Computed values

A15 Nb3Pt by DFT (r2SCAN) -> rms Fermi velocity 1.81 10⁵ m/s
Ac2NiCoO6 (C2/m) by r2SCAN+U -> magnetic polarization J 0.29 T, magnetic energy difference ΔE = E_other − EFM (lowest-energy other order) 25 meV per magnetic atom
Mg6Al6As8S15 (P2/m) by r2SCAN+rVV10 -> crystal density 3.10 g cm⁻³, formation energy with respect to competing phases 33 meV atom⁻¹, cohesive energy per atom 4.08 eV per atom
ordered GaTe0.5Se0.5 (P63mc), free-standing 2D crystal, 2 layers by PET-OMat-S+D3(BJ) (machine-learned potential) -> cleavage energy Ecl 0.3 J m⁻²
ScCl3 (R-3), free-standing 2D crystal, 1 layer by r2SCAN+D3(BJ) -> cleavage energy Ecl 0.2 J m⁻²
La2CuNiO6 (R-3) by DFT (r2SCAN) -> average volume per atom 11 A^3/atom
CoFe5O8 (R-3m) by DFT (r2SCAN) -> crystal density 5.35 g cm⁻³, formation energy with respect to competing phases -5 meV atom⁻¹, cohesive energy per atom 5.23 eV per atom, Fermi-level density of states 0.31 per eV per atom
ordered AlAs0.5Sb0.5 (P-4m2), +2% biaxial strain in the (001) plane by DFT (PBE) -> lowest zone-center optical phonon frequency (negative if imaginary) 82.39 cm^-1
KCu2S2 (I4/mmm) by DFT (r2SCAN) -> crystal density 3.98 g cm⁻³, Fermi-level density of states 0.60 per eV per atom
P4O10 (R3c) by DFT (r2SCAN) -> high-frequency dielectric constant 1.97, lowest optical phonon frequency 5 cm^-1, highest zone-centre vibrational frequency including the LO shift 1442 cm^-1, polar coupling factor 1/ε(∞) − 1/ε(0) 0.120
CaMgTe2 (P3m1), +1.2% biaxial strain in the (0001) plane by GW (G0W0 from PBE) -> calculated E_gap 3.4 eV
Tc2RuSi2 (I4/mmm) by DFT (r2SCAN) -> Allen-Dynes logarithmic average frequency ωln calculated with the r2SCAN functional 24.4 meV, London magnetic penetration depth of the defect-free crystal 55 nm, ξ_clean (r²SCAN) 141 nm, relative spread of the superconducting gap Δk across the Fermi surface in r2SCAN 87 %, twice the first moment of the Eliashberg function α²F(ω) in r2SCAN 405 meV²
Rb2VF6 (I4/mmm) by DFT (PBE) -> average volume per atom 19 A^3/atom
BaSc2S4 (R-3m) by DFT (PBE) -> magnetic moment per atom 0.0 μ_B/atom
HfZrC (R3m) by DFT (PBEsol) -> lowest zone-center optical phonon frequency (negative if imaginary) 166.6 cm^-1, phonon-induced electrical resistivity parallel to the basal plane at 300 K 19.15 micro-ohm cm, 300 K lattice-scattering resistivity along c 32.73 micro-ohm cm, electron-phonon mass enhancement parameter λ 0.312, electron mean free path (EMFP) at 300 K 7.254 nm
Sr2LaSbO6 (P21/c) by DFT (r2SCAN) -> crystal density 5.85 g cm⁻³, formation energy with respect to competing phases -5 meV atom⁻¹, cohesive energy per atom 5.56 eV per atom [lab value: Sr2LaSbO6 (cubic, Fm-3m): density = 5.91 g/cm³]